Computed values

formula, symmetry, functional, result
orthorhombic Ta₃B₃C, Cmcm, r2SCAN, density 13.51 g/cm³; energy above competing phases 8 meV/atom; cohesive energy 7.91 eV/atom; states at Fermi level 0.20 per eV per atom
tetragonal AgBrF₅, P4/m, r²SCAN+rVV10, density 3.64 g/cm³; energy above competing phases 74 meV/atom; cohesive energy 2.35 eV/atom
rhombohedral Li₃CaMnN₃, R-3, PBE, density 3.00 g/cm³; energy above competing phases -33 meV/atom; cohesive energy 3.99 eV/atom
RbFeTi2O6, Cmcm, r2SCAN, density 3.98 g/cm³; energy above competing phases 4 meV/atom; cohesive energy 5.93 eV/atom
UPd2Si2, I4/mmm, r2SCAN, density 9.79 g/cm³; cohesive energy 5.34 eV/atom; states at Fermi level 0.66 per eV per atom
tetragonal Sc₂Pd₆B, P4/mmm, r2SCAN, density 9.03 g/cm³; energy above competing phases 50 meV/atom; cohesive energy 5.07 eV/atom; states at Fermi level 0.46 per eV per atom
rhombohedral NH₃F₈, R3m, optB86b-vdW, density 1.90 g/cm³; energy above competing phases -27 meV/atom
monoclinic AgCrTiS₄, P2/m, r2SCAN, density 4.18 g/cm³; energy above competing phases 13 meV/atom; cohesive energy 4.32 eV/atom
orthorhombic Ba₂SnBi₂, Immm, r²SCAN+rVV10, density 7.16 g/cm³; energy above competing phases 42 meV/atom; cohesive energy 3.48 eV/atom; states at Fermi level 0.45 per eV per atom
cubic CeAu₆Sb, Fm-3m, r2SCAN, density 14.51 g/cm³; energy above competing phases 293 meV/atom; cohesive energy 3.50 eV/atom; states at Fermi level 0.91 per eV per atom
CeSbN, P4/nmm, r2SCAN, density 6.84 g/cm³; cohesive energy 5.03 eV/atom; states at Fermi level 0.275 per eV per atom
orthorhombic NiRh₂O₄, Imma, r²SCAN+U, density 7.09 g/cm³